Calculated properties

C15 NbCo2; vdW-DF; unit cell volume (24 atoms): 315.0 Å³
wurtzite CdTe (P63mc); SevenNet-l3i5 (machine-learned potential); volume of the unit cell (Z = 2): 145.6 Å³
tetragonal MnAg2Au (I-4m2); r2SCAN meta-GGA; volume of the unit cell (Z = 2): 135.4 Å³; volume per atom: 16.93 Å³
triclinic CaCo3V4O12 (P1); r²SCAN+U; unit cell volume (Z = 1): 199.0 Å³
rhombohedral CrAlH6 (R-3); r2SCAN meta-GGA; cell volume V (hexagonal axes): 202.5 Å³; number of formula units Z: 3
tetragonal SrHBr (P4/nmm); r²SCAN+rVV10; unit cell volume (Z = 2): 128.0 Å³
orthorhombic ZrTi3Ge2 (Fmm2); MS-PBEl; volume of the conventional unit cell: 413.1 Å³; number of formula units Z: 4
wurtzite InSb; DFT (PBE); unit cell volume: 144.9 Å³; number of atoms in the cell: 4
cubic CrAl (Fd-3m); r2SCAN meta-GGA; unit cell volume (16 atoms): 220.7 Å³
hexagonal Sc3In; revTPSS; volume of the unit cell (Z = 2): 181.0 Å³; volume per atom: 22.62 Å³
tetragonal IrCo2Si3 (P4/mmm); PET-OMAD-S (machine-learned potential); unit cell volume (6 atoms): 67.84 Å³
cubic Rb2KInF6 (Fm-3m); PET-OMat-S (machine-learned potential); unit cell volume: 803.9 Å³; number of formula units Z: 4; volume per atom: 20.10 Å³
RbCd(CO3)F (P-6); r2SCAN meta-GGA; volume of the unit cell (Z = 1): 107.0 Å³; volume per atom: 15.29 Å³
orthorhombic Ba8Sn4S15 (Pca21); HSE06+D3; volume of the unit cell (Z = 8): 5944 Å³
orthorhombic Al3InP2As2 (Fmm2); DFT (PBE); cell volume V: 749.3 Å³; number of formula units Z: 4; volume per atom: 23.42 Å³
rhombohedral Sr3CaN2Br2 (R-3m); SevenNet-0 (machine-learned potential); unit cell volume (hexagonal axes): 1150 Å³; number of formula units Z: 6
triclinic AuZn7Ge8As12P4 (P1); r2SCAN meta-GGA; volume of the unit cell (Z = 1): 702.7 Å³
tetragonal AgTl5 (I4/mcm); PET-OMat-S (machine-learned potential); volume of the unit cell: 725.5 Å³; number of atoms in the cell: 24
β-Ga2O3; SevenNet-l3i5 (machine-learned potential); unit cell volume: 219.2 Å³; number of atoms in the cell: 20; volume per atom: 10.96 Å³
TaMoS3Se (P3m1); rev-vdW-DF2; cell volume V (Z = 1): 115.5 Å³
trigonal SnGe6C (P3m1); DFT (PBEsol); volume of the unit cell: 170.6 Å³; number of atoms in the cell: 8
CuGaCl4 (I-4); optB88-vdW (remark: doubtful: it relaxed to a cell whose proportions differ from the given one's by over 8%); cell volume V (12 atoms): 288.4 Å³
MgCd2Zn3Te6 (P3m1); PBEsol+D3(BJ); conventional cell volume (Z = 1): 366.7 Å³
Na5H(OH)4 (Cc); DFT (PBEsol); unit cell volume: 582.4 Å³; number of atoms in the cell: 56